Simulation summary

## TiSnPb2O6 (P4/mmm)
BLYP results
unit cell volume (10 atoms): 137.3 Å³
volume per atom: 13.73 Å³